{"compound": "CaAgBi", "space_group": "P6₃/mmc", "method": "r²SCAN+SOC", "remark": "The undoped crystal's own electrons and holes change the coefficient by 10 μV/K or more up to 10²⁰ per cm³ at 300 K, up to 10²⁰ at 600 K and up to 10²⁰ at 900 K, and the second set's often at heavier doping and lower temperature too. Those values, of which some even have their sign reversed, hang on the overlap, and on giving electrons and holes the same relaxation time. r2SCAN can close a real gap. HSE06 gives these bands no gap", "undoped Seebeck coefficient (a, 300 K) [μV/K]": -42, "undoped Seebeck coefficient (a, 600 K) [μV/K]": -65, "undoped Seebeck coefficient (a, 900 K) [μV/K]": -79, "undoped Seebeck coefficient (c, 300 K) [μV/K]": -18, "undoped Seebeck coefficient (c, 600 K) [μV/K]": -23, "undoped Seebeck coefficient (c, 900 K) [μV/K]": -21}
{"compound": "SnNb3S6", "space_group": "P63/mcm", "method": "r²SCAN+SOC", "remark": "The undoped crystal's own electrons and holes change the coefficient by 10 μV/K or more up to 10²¹ per cm³ at 300 K, up to 10²¹ at 600 K and up to 10²¹ at 900 K, and the second set's often at heavier doping and lower temperature too. Those values hang on the overlap, and on giving electrons and holes the same relaxation time. r2SCAN can close a real gap. HSE06 gives these bands no gap", "undoped Seebeck coefficient (a, 300 K) [μV/K]": 13, "undoped Seebeck coefficient (a, 600 K) [μV/K]": 26, "undoped Seebeck coefficient (a, 900 K) [μV/K]": 36, "undoped Seebeck coefficient (c, 300 K) [μV/K]": 63, "undoped Seebeck coefficient (c, 600 K) [μV/K]": 120, "undoped Seebeck coefficient (c, 900 K) [μV/K]": 161}
{"compound": "chalcopyrite CuGaS₂", "method": "r²SCAN+SOC", "undoped Seebeck coefficient (a, 900 K) [μV/K]": -493, "undoped Seebeck coefficient (c, 900 K) [μV/K]": -483}
{"compound": "BaAg₂SiTe₃Se", "space_group": "P1", "method": "HSE06+SOC", "undoped Seebeck coefficient (third, 300 K) [μV/K]": -79, "undoped Seebeck coefficient (third, 600 K) [μV/K]": -54, "undoped Seebeck coefficient (third, 900 K) [μV/K]": -40}